Formula  Symmetry  System  experimental value  Theory  Remark  Result
SrB2Se6  Cmc21  -  -  r²SCAN  -  hole effective mass in the Fröhlich model 2.2 m_0; Frohlich mass (electron) 0.97 m_0
P6₃/mmc WSe₂(0001) deposited on P-4m2 CdZnTe₂(100) [zincblende (110)]  -  -  -  r²SCAN+rVV10  -  W_sep 0.218 J/m2; smallest cross-interface atomic separation 3.50 Å; interface dipole potential step ΔV -0.0339 eV
ScI3  R-3  -  -  r²SCAN and r²SCAN+rVV10  -  ε(0) 8.4
CaY₂S₄  #62  temperature: 300 K  -  r²SCAN  -  frequency below which phonons contribute 50% of κ_L 55 cm^-1; frequency below which phonons contribute 90% of κ_L 141 cm^-1
cadmium sulfide  #186  -  CdS (greenockite, P63mc): refractive index 2.506 (at 589 nm, in the basal plane, 293 K), refractive index 2.529 (at 589 nm, along c)  r²SCAN and r²SCAN+rVV10  -  refractive index for light polarized perpendicular to the c axis 2.330; n (E ∥ c) 2.336
Cu₂PdSnS₄  #121  -  -  r²SCAN  -  shortest Cu–S distance 2.28 Å; shortest Pd–S distance 2.38 Å; shortest Sn–S distance 2.46 Å
HfZrS₂Se₂  #11  two-dimensional (2D) nanosheet, 1 monolayer  -  LDA  -  surface electron affinity χ 5.46 eV
AgNS₃  #160  -  -  r²SCAN+SOC  -  atomic volume 20.0 Å³/atom
VCo₂Ni  #166  -  -  r²SCAN  -  d ln M/d ln V 3.80; modulus of hydrostatic compression 202 GPa
BaAgF₅  #2  -  -  r²SCAN  -  hole mass 6° off [01−1] 1.6 m_0; hole effective mass m_h* at 6° from [100] 14 m_0
Sr₄TeS₃  #166  -  -  r²SCAN+rVV10  -  ratio of bulk modulus to shear modulus 1.52; longitudinal elastic wave velocity (v_l) 4.76 km/s; transverse wave speed c_T 2.82 km/s; v_m 3.12 km/s; θ_Debye 301 K; amorphous limit of the lattice thermal conductivity 0.61 W/mK
Cu₂HfAs₂  #164  -  -  r²SCAN+D3(BJ)+SOC  -  formation enthalpy -0.50 eV per atom
MnFe₂Pt₂Pd₅  #99  (001) plane strained biaxially by -2.4%, remaining dimensions unchanged  -  LDA  -  DOS near E_F (about ±0.2 eV) 1.066 states/eV per atom; near-E_F spin polarization -16.96 %; highest spin magnetic moment among all atomic sites 3.583 μ_B
KInF₃  #148  -  -  SevenNet-l3i5 (machine-learned potential)  -  formation enthalpy -2.55 eV per atom
Ca3ScMg4  P4/mmm  -  -  r²SCAN  -  unscreened plasma energy of the conduction electrons 4.55 eV; smallest eigenvalue of the unscreened plasma frequency tensor 4.29 eV; energy of the lowest-lying plasmon 10.14 eV; localized surface plasmon resonance quality factor −ε_1/ε_2 at 633 nm 0.59; solar absorptance α_s (opaque) 34 %; VLT (10 nm film) 41 %
Ca₂Pt₃O₈  #12  temperature: 600 K  -  r²SCAN  -  median v_g of heat-carrying phonons along the κ_max direction 2.1 km/s; median phonon scattering time for heat-carrying modes in the direction of best heat conduction 9.1 ps
Mg₃Ir₃Zn₂B  #189  -  -  r²SCAN  -  average Bader charge of Mg 1.62 e; average Bader charge of Ir -1.36 e; average Bader charge of Zn -0.43 e; average Bader charge of B 0.05 e
NaCa₂CeO₄  #139  -  -  r²SCAN+U shifted to the HSE06 gap  -  calculated energy difference ΔE (absorption onset minus band gap) 0.09 eV; direct absorption edge (α = 10 μm⁻¹) 6.39 eV; α at 589 nm (direct transitions only) 0.00 per μm; maximum theoretical PV efficiency for a 0.5-micrometer-thick absorber (direct absorption only) 9.2 %
Mn₂CoAl  #216  -  -  PBEsol  doubtful  R(589 nm) 68.37 %; refractive index n (λ = 193 nm) 1.681; imaginary part of the refractive index at 193 nm 1.718
Sc₁₀Ga₃Sb₃  #189  -  -  r²SCAN  -  3d orbital population per Sc atom (occupied states) 1.8; band center ε_3d − E_F of occupied Sc states -1.49 eV; 4s orbital population per Ga atom (occupied states) 1.3; band center ε_4s − E_F of occupied Ga states -6.18 eV; 4p orbital population per Ga atom (occupied states) 2.9; band center ε_4p − E_F of occupied Ga states -1.67 eV
Y₂Co₅P₂  #123  -1.5% equibiaxial strain in (001)  -  r²SCAN  -  total magnetic moment per atom 0.13 μ_B/atom
TiSiC₂  #26  -  -  PBEsol on HSE06 bands + SOC  -  electron mobility averaged over all directions at 300 K 68.99 cm² V⁻¹ s⁻¹; isotropically averaged hole mobility (T = 300 K) 197.4 cm² V⁻¹ s⁻¹
Sc₃PtAu₂  #123  -  -  PBEsol  without LO-TO splitting  highest optical phonon frequency at Γ 257 cm^-1
Cu₂Al₂TeS₃  #5  point defect Brᵢ  -  the study of a defect in HSE06 (with r²SCAN's lattice and size correction)  -  depth of the defect donor level from the conduction band edge (HSE06 hybrid functional) 1.86 eV; acceptor transition level of the defect above the valence band maximum (HSE06) 0.58 eV; depth of the deepest CTL from the closest band edge (HSE06 hybrid functional) 0.58 eV